DFT results

rock-salt VO (space group Fm-3m); r²SCAN+D3; spin moment of V 2.02 μB
A15 V3Ge (space group Pm-3n); PBE0; spin moment of V 1.26 μB
rock-salt vanadium nitride (space group #225); HSE06+D3; spin moment of V 1.30 μB